{"formula": "CsCl-type LaIn", "sg": "Pm-3m", "case": "(110) surface, ending in LaIn over LaIn", "xc": "r2SCAN", "vacuum work function [eV]": 3.0}
{"formula": "MgSc₆S₈", "sg": "No. 2", "case": "(111̄)-oriented surface", "xc": "r2SCAN", "vacuum work function [eV]": 3.4}
{"formula": "C15 Laves phase BaPd₂", "case": "(110)-oriented surface, terminated by a half layer of Pd, with BaPd beneath", "xc": "r2SCAN", "vacuum work function [eV]": 3.0}
{"formula": "Y₂Sc₃Rh₂", "sg": "No. 15", "case": "(110)-oriented surface", "xc": "r2SCAN", "vacuum work function [eV]": 2.9}
{"formula": "Gd₃MnI₃", "sg": "No. 11", "case": "(001)-oriented surface, I-terminated, with I and Gd beneath", "xc": "r2SCAN+rVV10", "vacuum work function [eV]": 3.3}
{"formula": "LaRu2P2", "sg": "I4/mmm", "case": "(101) surface, 11.3 Å film", "xc": "r2SCAN", "vacuum work function [eV]": 4.7}
{"formula": "ZrRhSn", "sg": "P-62m", "case": "(11-21) surface, ending in Rh over Sn", "xc": "r2SCAN", "vacuum work function [eV]": 4.5}
{"formula": "Ti₃Pt₅", "sg": "No. 72", "case": "(011)-oriented surface, terminated by a half layer of Pt, with a half layer of Pt and Pt beneath", "xc": "r2SCAN", "vacuum work function [eV]": 4.8}
{"formula": "MgNbPd₆", "sg": "No. 123", "case": "(001)-oriented surface, MgPd-terminated, with 2 Pd beneath", "xc": "r2SCAN", "vacuum work function [eV]": 4.2}
{"formula": "Co₂Ni₂InSb", "sg": "No. 187", "case": "(112̄0)-oriented surface, 8.5 Å film", "xc": "r2SCAN", "remark": "not the ground state; doubtful", "vacuum work function [eV]": 4.5}
{"formula": "MgTiAu₄", "sg": "No. 65", "case": "(010)-oriented surface, 17.2 Å film", "xc": "r2SCAN", "vacuum work function [eV]": 4.9}
{"formula": "NiRu₂Ga₃", "sg": "No. 65", "case": "(110)-oriented surface, Ga-terminated, with Ru beneath", "xc": "r2SCAN", "vacuum work function [eV]": 4.4}
{"formula": "Sc5Ti3N8", "sg": "R-3m", "case": "(10-11) surface, ending in half a plane of Sc2Ti2 over 4 N", "xc": "r2SCAN", "vacuum work function [eV]": 3.5}
{"formula": "YZr₂", "sg": "No. 191", "case": "(112̄2)-oriented surface", "xc": "r2SCAN", "vacuum work function [eV]": 3.4}
{"formula": "Sm2Mn12P7", "sg": "P-6", "case": "(21-30) surface, ending in Mn over P (out of MnP), Mn, P, Mn, Mn (out of MnP), Mn and SmMnP", "xc": "r2SCAN", "vacuum work function [eV]": 3.3}
{"formula": "Sr₈N₄S", "sg": "No. 216", "case": "(311)-oriented surface, terminated by a half layer of Sr, with N, 2 Sr, Sr and Sr beneath", "xc": "r2SCAN+rVV10", "vacuum work function [eV]": 2.3}
{"formula": "Mn₃Fe₄", "sg": "No. 12", "case": "(100)-oriented surface, 8.0 Å film", "xc": "LDA", "vacuum work function [eV]": 4.0}
{"formula": "Ti6AlSb", "sg": "Pm-3", "case": "(201) surface", "xc": "r2SCAN", "vacuum work function [eV]": 4.0}
{"formula": "Sr2MgIn2", "sg": "P4/mbm", "case": "(100) surface, 15.8 Å film", "xc": "r2SCAN+D3(BJ)", "vacuum work function [eV]": 2.6}
{"formula": "Ni₄PdPt", "sg": "No. 123", "case": "(113)-oriented surface", "xc": "r2SCAN", "vacuum work function [eV]": 4.8}
{"formula": "MoTe", "sg": "No. 176", "case": "(314̄0)-oriented surface", "xc": "PBEsol", "vacuum work function [eV]": 4.9}
{"formula": "TaRu₂Ge", "sg": "No. 139", "case": "(100)-oriented surface, 6.2 Å film", "xc": "HSE06", "vacuum work function [eV]": 4.6}
{"formula": "Pd₄Cu", "sg": "No. 139", "case": "(110)-oriented surface, 5.8 Å film", "xc": "r2SCAN", "vacuum work function [eV]": 5.0}
{"formula": "Ti₅O₉", "sg": "No. 2", "case": "(010)-oriented surface, O-terminated, with TiO₂ beneath", "xc": "r2SCAN", "vacuum work function [eV]": 4.2}